Simulation summary

MgGe$_2$O$_5$ (space group P$\bar{1}$), F$_\text{O}$, 2i site at (0.12, 0.95, 0.25), under the growth conditions most favorable for the defect by r2SCAN with HSE06 band edges (remark: further charges may be stable) → formation energy at the VBM for charge state +1 -2.33 eV, formation energy at the VBM for charge state -1 7.08 eV